First-principles data

Formula	Symmetry	Theory	Result
Sr$_{2}$CdSi	#38	MS2	cell volume 253.1 Å³; number of formula units Z 2; volume per atom 31.64 Å³
Sc2AuZnSi2	P-6m2	DFT-PBEsol	unit-cell volume (Z = 1) 100.9 Å³
Mg$_{4}$Cu$_{3}$O$_{7}$	#166	SevenNet-l3i5 (machine-learned potential)	cell volume (hexagonal axes, Z = 3) 402.3 Å³
Cs$_{2}$AuCl	#63	PET-MAD-S 1.6 (machine-learned potential)	cell volume V 666.4 Å³; number of atoms in the cell 16
Al$_{5}$P$_{2}$As$_{3}$	#160	DFT-r2SCAN	volume of the unit cell (hexagonal axes, 30 atoms) 656.4 Å³
AlGaAsSb	#6	DFT-r2SCAN	cell volume 207.7 Å³; number of atoms in the cell 8
InCl$_{3}$	#12	MS2	unit-cell volume 462.7 Å³; number of atoms in the cell 16
TiV2C3	C2/m	DFT-r2SCAN	unit cell volume 222.5 Å³; number of atoms in the cell 24
Ni$_{2}$PtMn	#123	optB88-vdW	unit cell volume 50.56 Å³; number of formula units Z 1
Sr2Al3	Fdd2	DFT-HSE06	volume of the conventional unit cell 1122 Å³; number of atoms in the cell 40
NaP$_{3}$O$_{8}$	#12	DFT (LDA)	conventional cell volume (Z = 2) 244.9 Å³; volume per atom 10.20 Å³
HfCoNiSi$_{2}$	#66	MACE-MPA-0 (machine-learned potential)	cell volume (20 atoms) 271.5 Å³
BaZr$_{4}$Tc$_{3}$Bi	#129	DFT-PBEsol	cell volume V (Z = 2) 409.0 Å³
Pd$_{3}$Ni$_{5}$Si$_{8}$	#8	DFT-PBE	unit cell volume (Z = 2) 427.0 Å³; volume per atom 13.34 Å³
SiN$_{2}$O$_{7}$	#2	r²SCAN+rVV10	cell volume V (80 atoms) 1027 Å³; volume per atom 12.84 Å³
beta-Al$_{2}$TiO$_{5}$	-	HISS	cell volume 319.6 Å³; number of formula units Z 4
Fe$_{3}$Co$_{4}$Ge	#123	DFT-r2SCAN	unit cell volume (8 atoms) 92.40 Å³
Ag$_{3}$ClBr$_{2}$	#164	PBE+D4	unit cell volume (6 atoms) 136.0 Å³
PbSn2Cd2Te5	I4mm	DFT-r2SCAN	cell volume 623.2 Å³; number of formula units Z 2
SnGeSi$_{8}$	#1	DFT-PBEsol	unit cell volume 214.6 Å³; number of formula units Z 1; volume per atom 21.46 Å³
Ni$_{2}$Ge	#62	PET-OMat-S (machine-learned potential)	unit cell volume (12 atoms) 142.8 Å³
La2NbAsO8	I-4m2	DFT-r2SCAN	unit cell volume 378.8 Å³; number of atoms in the cell 24
In4Al2N5As	P3m1	rev-vdW-DF2	unit cell volume (12 atoms) 189.1 Å³
GaVO$_{4}$	#65	MACE-MPA-0 (machine-learned potential)	conventional cell volume 123.8 Å³; number of atoms in the cell 12
Li2ZnI4	I-42m	r²SCAN+rVV10	conventional cell volume 479.2 Å³; number of formula units Z 2
Gd$_{7}$Ti$_{5}$O$_{20}$	#1	DFT-r2SCAN	unit cell volume (Z = 1) 434.6 Å³
PbFCl-type BiOBr	-	PBE+D3(BJ)	volume of the conventional unit cell 125.7 Å³; number of atoms in the cell 6; volume per atom 20.95 Å³
FrTcF$_{8}$	#129	DFT-r2SCAN	conventional cell volume 327.8 Å³; number of formula units Z 2
Y$_{3}$Mg$_{4}$Al$_{2}$	#12	DFT-PBEsol	cell volume (18 atoms) 425.6 Å³
Sr$_{2}$TiNbO$_{6}$	#123	DFT-r2SCAN	unit cell volume 126.0 Å³; number of formula units Z 1
Ra$_{2}$TeF$_{2}$	#139	DFT-HSE06	unit cell volume 292.0 Å³; number of atoms in the cell 10
SrHgO$_{2}$	#166	DFT-r2SCAN	unit-cell volume (hexagonal axes, 12 atoms) 242.6 Å³